Simulation summary

Formula  Symmetry  Functional  Result
MoTaMnO6  #102  r2SCAN+U shifted to the HSE06 gap  refractive index at 589 nm (E ⊥ c) 3.55; nc(589 nm) 2.55
C24H27NO6  #1  r2SCAN+rVV10 shifted to the HSE06 gap  principal refractive index at 589 nm (36° from b) 1.67; refractive index at 589 nm in a direction 32° from the a axis 1.76; n at 589 nm along the indicatrix axis 25° from the crystallographic c axis 1.99